HSE06 run on Al5P3As2 (Cm) finished: conventional cell volume = 428.9 Å³, number of formula units Z = 2
PET-OMat-S (machine-learned potential) run on CuTaVO6 (P1) (remark: not the ground state; doubtful: the cells may differ in a second way, such as a distortion that only some of them made, so their differences needn't come from the stated change) finished: conventional cell volume (9 atoms) = 108.5 Å³
r2SCAN run on Ru3Pt (P-3m1) finished: conventional cell volume = 558.0 Å³, number of formula units Z = 10, volume per atom = 13.95 Å³
PBEsol run on Cs2KRbPt2C4 (Cm) finished: conventional cell volume = 531.0 Å³, number of formula units Z = 2
PBEsol run on CdGa2SiAs4 (I-42m) finished: conventional cell volume (Z = 2) = 370.9 Å³
HSE06 run on Ga4AlN2P3 (R3m) finished: conventional cell volume (hexagonal axes, 30 atoms) = 496.5 Å³
r2SCAN+U run on Ti2VO6 (I41/amd) finished: conventional cell volume = 405.7 Å³, number of formula units Z = 4
r2SCAN+U run on CeTm2O4 (C2/m) finished: conventional cell volume (Z = 4) = 417.2 Å³
PBE+D3(BJ)+U run on ordered Hg0.5Zn0.5Te (R3m) finished: conventional cell volume (hexagonal axes) = 376.5 Å³, number of atoms in the cell = 12
PBEsol run on Na4NiPtSe4 (Cm) finished: conventional cell volume (20 atoms) = 433.0 Å³, volume per atom = 21.65 Å³
r2SCAN run on CaBi2O4 (Cm) finished: conventional cell volume (Z = 12) = 1441 Å³, volume per atom = 17.16 Å³
r2SCAN+D3(BJ) run on zinc (Fm-3m) finished: conventional cell volume (4 atoms) = 55.67 Å³
PBE run on Tl6Sb5Bi (P-4m2) finished: conventional cell volume = 478.3 Å³, number of formula units Z = 1, volume per atom = 39.86 Å³
r2SCAN+rVV10 run on Na2MgTi(PO4)2(SO4) (Cc) finished: conventional cell volume = 927.2 Å³, number of formula units Z = 4
r2SCAN+rVV10 run on CsCl-type CaPd finished: conventional cell volume (Z = 1) = 42.26 Å³
r2SCAN run on TaNbO5 (Pnma) finished: conventional cell volume (Z = 4) = 500.4 Å³
r2SCAN+rVV10 run on double perovskite Cs2KBiCl6 finished: conventional cell volume (Z = 4) = 1407 Å³, volume per atom = 35.18 Å³
r2SCAN run on AgCdInS3 (Cm) finished: conventional cell volume = 299.0 Å³, number of formula units Z = 2
PBEsol run on TaIr7 (Fm-3m) finished: conventional cell volume = 459.2 Å³, number of formula units Z = 4
r2SCAN run on ScTaRu (I4/mmm) finished: conventional cell volume = 230.6 Å³, number of formula units Z = 4
PBEsol run on InGaNAs (Pmm2) finished: conventional cell volume = 74.17 Å³, number of formula units Z = 1, volume per atom = 18.54 Å³
r2SCAN run on W7Ge3 (P4/nmm) finished: conventional cell volume = 309.4 Å³, number of formula units Z = 2, volume per atom = 15.47 Å³
HISS run on HfPd3 (Pm-3m) finished: conventional cell volume = 62.89 Å³, number of formula units Z = 1, volume per atom = 15.72 Å³
PET-MAD-S 1.6 (machine-learned potential) run on Sn2GePb5 (Pm) finished: conventional cell volume = 300.3 Å³, number of atoms in the cell = 8